Calculations on K$_{3}$TmY$_{2}$S$_{6}$ (space group C2/m) with r2SCAN+rVV10 yield a mean atomic volume of 25.2 Å^3/atom.
With r2SCAN+rVV10, we obtain for ScInSe$_{3}$ (space group I4mm) a mass per unit volume of 5.25 g/cm³, an energy above the convex hull of competing phases of 234 meV atom⁻¹ and a cohesive energy of 4.08 eV atom⁻¹.
With r2SCAN meta-GGA, we obtain for Hf3Co2Ni (space group Cmmm) a ΔE$_{f}$ of -0.38 eV atom⁻¹.
With r2SCAN meta-GGA, we obtain for the 193Ir Mössbauer spectrum of SrIr2Ga2B (space group P4/mmm) an Ir isomer shift relative to Ir metal of -0.45 mm/s.
Calculations on AuPS2 (space group Pm) with rev-vdW-DF2 yield a softest optical mode frequency at q = 0 (negative if unstable) of 92.76 1/cm.
With r2SCANh, we obtain for SrAgAsS4 (space group I-4) (on the lattice of BaAgAsS4) a calculated smallest direct gap of 2.918 eV.
Calculations on a (100)-oriented surface of Nb$_{2}$S$_{3}$ (space group Pc) with r2SCAN meta-GGA yield a surface energy per unit area of 0.06 J/m².
Calculations on the tetragonal SrHCl(001)/tetragonal CaHI(001) interface with r2SCAN+rVV10 yield an ideal work of separation (W$_{sep}$) of 0.317 J/m², a shortest nearest-neighbour distance across the interface of 3.78 angstrom and an interface dipole of 0.0542 eV.
With r2SCAN meta-GGA, we obtain for Sc$_{10}$Sn$_{3}$Te$_{3}$ (space group P-62m) an average atomic basin volume of scandium from Bader analysis of 14.5 Å³, an average atomic basin volume of tin from Bader analysis of 38.3 Å³ and an average atomic basin volume of tellurium from Bader analysis of 36.3 Å³.
With r2SCAN meta-GGA, we obtain for Mn$_{3}$Ga$_{4}$ (space group C2/m) an elastic constant C$_{44}$ of 70.8 GPa, an elastic constant C$_{55}$ of 56.7 GPa, an elastic constant C$_{66}$ of 57.3 GPa, an elastic constant C$_{15}$ of -3.6 GPa, an elastic constant C$_{25}$ of 2.2 GPa and an elastic constant C$_{35}$ of 8.0 GPa.
With r2SCAN meta-GGA, we obtain for ZrAu2Zn3 (space group P6/mmm) a mean atomic volume of 16.8 Å^3/atom.
Calculations on Ni5O6 (space group C2/m) with r2SCAN+U yield a linear pressure coefficient of E$_{g}$ of -4.8 meV/GPa, a calculated bandgap volume deformation potential α$_{V}$ of 0.78 eV, a calculated direct-gap volume deformation potential a$_{V}$ of 0.73 eV, a d ln μ/d ln V of the magnetic moment μ of 0.30 and a bulk modulus under hydrostatic loading of 164 GPa.
With r2SCAN meta-GGA, we obtain for IrLi6O6Rb (space group No. 166) an average atomic basin volume of rubidium from Bader analysis of 21.1 Å³, an average atomic basin volume of lithium from Bader analysis of 2.9 Å³, an average atomic basin volume of iridium from Bader analysis of 11.7 Å³ and an average atomic basin volume of oxygen from Bader analysis of 14.9 Å³.
Calculations on a vacancy of O next to interstitial H in cubic Sc2O3 (space group Ia-3) with r2SCAN meta-GGA (remark: the atom fills the vacancy) yield a transition level ε(+3/+1) measured from the VBM of 1.38 eV, a transition level ε(+1/0) measured from the VBM of 4.24 eV and a transition level ε(0/−1) measured from the VBM of 4.43 eV.
With DFT-LDA, we obtain for Ga2Al6N4Sb3As (space group Cm) an electronic DOS in a window of about ±0.4 eV centered on the Fermi energy of 0.251 states/eV per atom.
With r2SCAN+rVV10 and r2SCAN, we obtain for CaGa$_{2}$Te$_{4}$ (space group Cccm) an electron Fröhlich coupling constant of 0.521, a binding energy of the electron polaron of 12 meV, an electron polaron effective mass of 0.25 mₑ, a Frohlich coupling strength for holes of 0.756, a binding energy E$_{pol}$ of a hole polaron of 17 meV and a m$_{pol}$ (holes) of 0.55 mₑ.